Compound & Symmetry & Method & Mean on-site force constant Φ_ii of Zn [N/m] & Mean on-site force constant Φ_ii of Cr [N/m] & Mean on-site force constant Φ_ii of Ti [N/m] & Mean on-site force constant Φ_ii of S [N/m] \\
\hline
TiCrZnS4 & No. 74 & DFT-r2SCAN & 106 & 172 & 143 & 148 \\